Simulation summary

- ScSbSe3 (R3m): r²SCAN and r²SCAN+rVV10 electronic contribution to the dielectric constant 12.2, ionic part of the relative permittivity 26.3, refractive index n 3.49, birefringence Δn 0.730, below-gap reflectance 0.307, optical polarizability 24.0 Å³ per formula unit
- rhombohedral KNbO3 (R3m): r2SCAN meta-GGA electronic contribution to the dielectric constant 4.88, lowest optical phonon frequency ω_opt(Γ) 185 1/cm, highest zone-centre vibrational frequency including the LO shift 818 1/cm [measured: KNbO3 (Amm2): electronic permittivity = 4.5 (single crystal, at 1060 nm, square of refractive index at 1.06 um)]
- Cd3SSe2 (No. 9): HSE06 hybrid DFT electronic contribution to the dielectric constant 5.78, refractive index n 2.40, birefringence Δn 0.002, below-gap reflectance 0.170, optical polarizability 23.9 Å³ per formula unit
- SrCo(PO4)2 (C2/m): HSE06 hybrid DFT electronic contribution to the dielectric constant 4.21, refractive index n 2.05, birefringence Δn 0.356, below-gap reflectance 0.119, optical polarizability 17.6 Å³ per formula unit
- FOSm (No. 62): HSE06 hybrid DFT electronic contribution to the dielectric constant 3.38, refractive index n 1.84, birefringence Δn 0.009, below-gap reflectance 0.087, optical polarizability 4.19 Å³ per formula unit [measured: FOSm (phase not stated): refractive index = 1.82 (at 589 nm)]
- V2O4F (Cc): HSE06 hybrid DFT electronic contribution to the dielectric constant 3.77, refractive index n 1.94, birefringence Δn 0.191, below-gap reflectance 0.103, optical polarizability 11.4 Å³ per formula unit
- O10Sn3Ti2 (No. 35): HSE06 hybrid DFT electronic contribution to the dielectric constant 4.63, refractive index n 2.15, birefringence Δn 0.150, below-gap reflectance 0.133, optical polarizability 22.4 Å³ per formula unit
- Ba6O18Sc2W3 (No. 166): HSE06 hybrid DFT electronic contribution to the dielectric constant 4.27, refractive index n 2.07, birefringence Δn 0.060, below-gap reflectance 0.121, optical polarizability 50.8 Å³ per formula unit
- Ag2RuO2F4 (C2/m): r²SCAN and r²SCAN+rVV10 (remark: has imaginary modes) electronic contribution to the dielectric constant 5.78, refractive index n 2.40, birefringence Δn 1.199, below-gap reflectance 0.170, optical polarizability 18.0 Å³ per formula unit, highest polar LO phonon frequency 854 1/cm
- Sr2Ca(PO4)2 (R-3m): HSE06 hybrid DFT electronic contribution to the dielectric constant 2.90, refractive index n 1.70, birefringence Δn 0.015, below-gap reflectance 0.068, optical polarizability 14.9 Å³ per formula unit
- AgInMg2Se4 (No. 121): r²SCAN and r²SCAN+rVV10 electronic contribution to the dielectric constant 5.61, ionic part of the relative permittivity 2.49, refractive index n 2.37, birefringence Δn 0.032, below-gap reflectance 0.165, optical polarizability 31.0 Å³ per formula unit
- CaO6V2 (No. 12): HSE06 hybrid DFT (remark: it relaxed far from the starting structure) electronic contribution to the dielectric constant 3.28
- O6RuSrTe (No. 149): HSE06 hybrid DFT electronic contribution to the dielectric constant 3.94, refractive index n 1.99, birefringence Δn 0.381, below-gap reflectance 0.109, optical polarizability 15.1 Å³ per formula unit
- BHO2 (No. 1): r2SCAN meta-GGA electronic contribution to the dielectric constant 2.71, lowest optical phonon frequency ω_opt(Γ) 189 1/cm, highest zone-centre vibrational frequency including the LO shift 3454 1/cm
- AlCuTe2 (No. 122): r2SCAN meta-GGA (remark: a coarse k-mesh leaves it low) electronic contribution to the dielectric constant 8.2
- MnVSbO6 (Pbcn): r²SCAN+U and HSE06 electronic contribution to the dielectric constant 4.99, ionic part of the relative permittivity 9.30, refractive index n 2.23, birefringence Δn 0.166, below-gap reflectance 0.146, optical polarizability 13.5 Å³ per formula unit
- AgCuLa2O2Se2 (No. 115): HSE06 hybrid DFT electronic contribution to the dielectric constant 6.37, refractive index n 2.52, birefringence Δn 0.120, below-gap reflectance 0.187, optical polarizability 23.5 Å³ per formula unit
- CsC4O3SF9 (P21): r²SCAN and r²SCAN+rVV10 electronic contribution to the dielectric constant 2.05, ionic part of the relative permittivity 0.99, refractive index n 1.43, birefringence Δn 0.013, below-gap reflectance 0.032, optical polarizability 15.7 Å³ per formula unit
- La3MnAlS7 (P63): r²SCAN and HSE06 electronic contribution to the dielectric constant 6.09, ionic part of the relative permittivity 12.3, refractive index n 2.47, birefringence Δn 0.004, below-gap reflectance 0.179, optical polarizability 41.5 Å³ per formula unit